Simulation summary

Compound, Space group, Functional, Cell volume (28 atoms) [Å³], Volume per atom [Å³]
scandium indium aluminum nitride (Sc2In2Al3N7), Cm, PBEsol, 293.0, 10.47